Simulation summary

* rubidium tin oxide (Rb₂Sn₃O₇) in Pnma, No. 62, element: Rb: r2SCAN, harmonic upper bound over lower bound of the lowest forbidden phonon frequency range (DFT-r2SCAN, 1 if there is none) 1.06, r2SCAN-calculated energy of zero-point motion 59.6 meV atom⁻¹, phonon entropy at 298 K calculated with r2SCAN 268 J/(mol K), mean vibration frequency of rubidium atoms with the r²SCAN meta-GGA 106 cm⁻¹, r²SCAN average force constant of rubidium 65 N/m, single-axis r.m.s. atomic displacement √⟨u²⟩ of Rb at T = 0 K (r2SCAN meta-GGA) 0.0459 Å
* nickel tantalum oxide (NiTaO₄) in I4₁md, No. 109: harmonic phonons (r2SCAN, with PBEsol+U's Born charges) upper bound over lower bound of the lowest forbidden phonon frequency range (DFT-r2SCAN, 1 if there is none) 1.02, r2SCAN-calculated energy of zero-point motion 69.5 meV atom⁻¹, phonon entropy at 298 K calculated with r2SCAN 108.6 J/(mol K), harmonic phonon specific heat Cph at 298 K using the r2SCAN functional 112.2 J/(mol K)
* Fe-Ni-Pt compound FeNiPt in Imm2, No. 44: r2SCAN, harmonic upper bound over lower bound of the lowest forbidden phonon frequency range (DFT-r2SCAN, 1 if there is none) 1, r2SCAN-calculated energy of zero-point motion 31.0 meV atom⁻¹, phonon entropy at 298 K calculated with r2SCAN 98.7 J/(mol K)
* Al₂CNOSc in P6₃mc, No. 186: r2SCAN, harmonic upper bound over lower bound of the lowest forbidden phonon frequency range (DFT-r2SCAN, 1 if there is none) 1, r2SCAN-calculated energy of zero-point motion 85.6 meV atom⁻¹, phonon entropy at 298 K calculated with r2SCAN 74.4 J/(mol K)
* Li₂Ni₁₉O₃₂Si₆ in C2/m, No. 12: harmonic phonons (r2SCAN, with PBEsol+U's Born charges) upper bound over lower bound of the lowest forbidden phonon frequency range (DFT-r2SCAN, 1 if there is none) 1.11, r2SCAN-calculated energy of zero-point motion 75.0 meV atom⁻¹, phonon entropy at 298 K calculated with r2SCAN 914 J/(mol K), harmonic phonon specific heat Cph at 298 K using the r2SCAN functional 1068 J/(mol K)
* Sr-Ag compound SrAg in Cmcm, No. 63: r2SCAN, harmonic upper bound over lower bound of the lowest forbidden phonon frequency range (DFT-r2SCAN, 1 if there is none) 1, r2SCAN-calculated energy of zero-point motion 15.4 meV atom⁻¹, phonon entropy at 298 K calculated with r2SCAN 98.6 J/(mol K)
* Sc6Se5 in C2/m: r2SCAN+rVV10, harmonic upper bound over lower bound of the lowest forbidden phonon frequency range (DFT-r2SCAN, 1 if there is none) 1, r2SCAN-calculated energy of zero-point motion 32.2 meV atom⁻¹, phonon entropy at 298 K calculated with r2SCAN 360 J/(mol K)
* potassium aluminum telluride (KAlTe₂) in I4/mcm, No. 140: r2SCAN, harmonic upper bound over lower bound of the lowest forbidden phonon frequency range (DFT-r2SCAN, 1 if there is none) 1.73, r2SCAN-calculated energy of zero-point motion 25.8 meV atom⁻¹, phonon entropy at 298 K calculated with r2SCAN 164.8 J/(mol K)
* Ag₂CdGeSeTe₃ in Cm, No. 8: r2SCAN+rVV10, harmonic upper bound over lower bound of the lowest forbidden phonon frequency range (DFT-r2SCAN, 1 if there is none) 1.04, r2SCAN-calculated energy of zero-point motion 20.8 meV atom⁻¹, phonon entropy at 298 K calculated with r2SCAN 371.2 J/(mol K)
* MoTc4Si3 in I4/mcm: r2SCAN, harmonic upper bound over lower bound of the lowest forbidden phonon frequency range (DFT-r2SCAN, 1 if there is none) 1, r2SCAN-calculated energy of zero-point motion 42.8 meV atom⁻¹, phonon entropy at 298 K calculated with r2SCAN 217.6 J/(mol K)
* scandium germanide (Sc₃Ge₇) in Cmmm, No. 65: r2SCAN, harmonic upper bound over lower bound of the lowest forbidden phonon frequency range (DFT-r2SCAN, 1 if there is none) 1, r2SCAN-calculated energy of zero-point motion 29.0 meV atom⁻¹, phonon entropy at 298 K calculated with r2SCAN 346 J/(mol K)
* Ti4CuGa5 in P4/m: r2SCAN, harmonic upper bound over lower bound of the lowest forbidden phonon frequency range (DFT-r2SCAN, 1 if there is none) 1, r2SCAN-calculated energy of zero-point motion 34.1 meV atom⁻¹, phonon entropy at 298 K calculated with r2SCAN 307 J/(mol K)